First-principles data

1. BiSe₆Y₃ in No. 11: hybrid DFT (HSE06) theoretical band gap Eg 1.61 eV
2. C₂Li₂O₆Zn in No. 2: hybrid DFT (HSE06) theoretical band gap Eg 6.25 eV